Calculated properties

MgMnPt2 (Pmmm) by TASK -> net magnetic moment per formula unit 0.00 μB
Ba7Sr6Hg(O2)14 (#1) by r2SCAN meta-GGA -> net magnetic moment per formula unit 0.00 μB
LuTeBr (#12) by r2SCAN+D4 -> net magnetic moment per formula unit 0.00 μB
DyHf4N6 (Cmcm) by r2SCAN meta-GGA (remark: 4f moments left out) -> net magnetic moment per formula unit 0.00 μB
PdAs (Fm-3m) by r2SCAN meta-GGA -> net magnetic moment per formula unit 0.00 μB
VCrGe2O8 (#44) by r2SCAN meta-GGA (remark: another spin order may be lower) -> net magnetic moment per formula unit 3.0 μB
LiCu3MnSe4 (P-43m) by r2SCAN meta-GGA -> net magnetic moment per formula unit 3.00 μB
Cu2ZnCrO4 (C2221) by PBE+U (remark: another spin order may be lower) -> net magnetic moment per formula unit 2.0 μB
K3NaU3S8 (R-3m) by r2SCAN+rVV10 -> net magnetic moment per formula unit 6.0 μB
SrSiF6 (#87) by DFT (PBE) -> net magnetic moment per formula unit 0.00 μB
Mg3Pt6CoNi2 (C2/m) by DFT (PBEsol) (remark: another spin order may be lower) -> net magnetic moment per formula unit 3.68 μB
CaRuInGe2 (#57) by r2SCAN meta-GGA -> net magnetic moment per formula unit 0.00 μB